With rev-vdW-DF2, we obtain for MoNbSe<sub>2</sub>Te<sub>2</sub> [#156] a calculated band gap of 0.00 eV. With DFT-PBEsol, we obtain for Y<sub>4</sub>AgZn [#123] a calculated band gap of 0.00 eV. With r²SCAN-L, we obtain for Na3Mn2BiO6 [C2/m] (at 5 GPa) a calculated band gap of 1.17 eV. With DFT-HSE06, we obtain for Li2Pd(OH)6 [P-3] a calculated band gap of 3.86 eV.